DFT results

Cu2Mo in I4/mmm, in the NbCu2 lattice by DFT-PBEsol → ab-plane electron-phonon resistivity at 300 K 12.08 μΩ·cm, ρph(300 K) along c 24.81 μΩ·cm, electron-phonon interaction constant lambda 0.513, electron mean free path λ (300 K) 5.777 nm
YNi2Cu4 in I4/mmm by DFT-PBEsol (remark: doubtful) → ab-plane electron-phonon resistivity at 300 K 10.30 μΩ·cm
WNiP2 in P63/mmc by DFT-PBEsol → ab-plane electron-phonon resistivity at 300 K 22.09 μΩ·cm, ρph(300 K) along c 19.79 μΩ·cm, electron-phonon interaction constant lambda 0.289, electron mean free path λ (300 K) 10.84 nm